DFT results

* Rb<sub>6</sub>HBr<sub>3</sub>F<sub>2</sub> (C2/m, monoclinic): r2SCAN+rVV10 shifted to the HSE06 gap n<sub>∞</sub> 1.59, electronic part of the relative permittivity (ε<sub>el</sub>) 2.52, n at 589 nm 1.61, optical anisotropy Δn in the long-wavelength limit 0.019, birefringence value (Δn) at λ = 589 nm 0.020, Abbe value 37
* MnPS<sub>4</sub> (C2/m, monoclinic), calculated at 300 K: r2SCAN+rVV10 wavenumber below which vibrational modes carry 50% of the heat current 92 cm-1, wavenumber below which vibrational modes carry 90% of the heat current 207 cm-1